Ti8Co2CuC8 (P4/nmm) by r²SCAN -> net moment per formula unit 0.00 μB
LiCuAl2 (F-43m) by GGA-PBEsol -> total spin moment 0.00 μB/formula unit
Sr5Ca24 (I-43m) by r²SCAN -> magnetic moment 0.00 μB per formula unit
Lu2CoCuO6 (R-3) by v2-sregTM (remark: another spin order may be lower) -> net moment 2.0 μB/formula unit